Simulation summary

| compound | space group | functional | ρ [g cm⁻³] | energy relative to the most stable decomposition products [meV atom⁻¹] | E_coh per atom [eV/atom] | N(EF) [per eV per atom] | experimental value |
|---|---|---|---|---|---|---|---|
| BiThSe | P4/nmm | r²SCAN+rVV10 | 10.32 | 63 | 5.17 | 0.44 | - |
| BaBiO3 | Pm-3m | r²SCAN+rVV10 | 7.93 | 28 | 4.71 | 0.16 | BaBiO3 (orthorhombic): density = 7.88 g/cm³ |